r2SCAN+U+rVV10 gives TlPbMnCl₆ (space group P1) a formation enthalpy of -1.27 eV per atom.
r2SCAN+rVV10 gives K2ErYTe4 (space group P2/m) a formation enthalpy of -1.65 eV per atom.
PBEsol predicts that magnesium titanate (space group P-1) has a formation enthalpy of -2.92 eV per atom. Measurements on MgTiO3 (trigonal, R-3) find a formation enthalpy of -1572.6 kJ/mol (298 K).
PBEsol gives SrSn₂ (space group R-3m) a formation enthalpy of -0.54 eV per atom.
r2SCAN+rVV10 predicts that AcNpN₂I (space group P2₁/m) has a formation enthalpy of -1.68 eV per atom.
r²SCAN gives ordered Zr₂CSe₀.₅S₀.₅ (space group P-6m2) a formation enthalpy of -1.47 eV per atom.
r²SCAN predicts that Ba4Ir3O10 (space group Cmce) has a formation enthalpy of -1.97 eV per atom.
r²SCAN predicts that MnHfN2 (space group I41/amd) has a formation enthalpy of -1.33 eV per atom.